First-principles data

crystal & space group & method & result \\
\hline
Li2ZnGe3 & #33 & r²SCAN & unit-cell volume 405.4 Å³; number of atoms in the cell 24 \\
SrCaZn2Cl8 & #82 & r²SCAN & unit-cell volume 585.6 Å³; number of formula units Z 2 \\
B1 potassium bromide & - & GGA-PBE & unit-cell volume (8 atoms) 302.3 Å³ \\
V4WC4P & #166 & HSE & unit-cell volume (hexagonal axes) 297.9 Å³; number of atoms in the cell 30 \\
CaC2-type cerium dicarbide & - & revPBE+D3 & unit-cell volume 86.64 Å³; number of atoms in the cell 6; volume per atom 14.44 Å³ \\
silica & #4 & GGA-PBEsol & unit-cell volume (12 atoms) 183.9 Å³ \\
Sb4SeTe5 & #1 & SevenNet-0+D3(BJ) (machine-learned potential) & unit-cell volume 305.3 Å³; number of atoms in the cell 10 \\
Be3H4Cl2 & #5 & HSE & unit-cell volume 238.0 Å³; number of formula units Z 2 \\
Mg2SiGeP2As2 & #5 & GGA-PBEsol & unit-cell volume 361.5 Å³; number of formula units Z 2 \\
VIr7 & #187 & r²SCAN & unit-cell volume (8 atoms) 112.3 Å³ \\
Sr4Ti2MoRuO12 & I4/mmm & SevenNet-0 (machine-learned potential) & unit-cell volume 506.7 Å³; number of formula units Z 2 \\
Ta2Nb3CN4 & #187 & r²SCAN & unit-cell volume 109.5 Å³; number of atoms in the cell 10 \\
La2ZnPdO6 & #14 & r²SCAN & unit-cell volume 249.4 Å³; number of atoms in the cell 20; volume per atom 12.47 Å³ \\
Ac3AgGeO7 & P63 & r²SCAN & unit-cell volume 381.8 Å³; number of atoms in the cell 24 \\
WMoO6 & #74 & GGA-PBEsol & unit-cell volume 445.5 Å³; number of formula units Z 4 \\
NaSr7 & #225 & r²SCAN & unit-cell volume (Z = 4) 1757 Å³; volume per atom 54.90 Å³ \\